Calculated properties

| Formula | Symmetry | measured | Theory | Remark | Result |
|---|---|---|---|---|---|
| CaAu2F8 | #124 | - | r2SCAN meta-GGA | - | electron mass (in the ab plane) 3.8 m_e; electron mass (along c) 1.3 m_e |
| PdMn | #123 | PdMn (CuAuI type, P4/mmm): ordered moment 4.4 μB (for Mn, 298 K, neutron diffraction) | HSE06 hybrid DFT | doubtful: it relaxed to a cell whose proportions differ from the given one's by over 8% | density of states within about 0.4 eV of the Fermi level 0.242 states/eV per atom; shear modulus (Hill average) 53.45 GPa; Young's modulus (Hill average) 139.9 GPa; largest spin moment on one atom 4.515 μB; Poisson's ratio (Hill average) 0.308; longitudinal speed of sound in a polycrystal 4.721 km/s |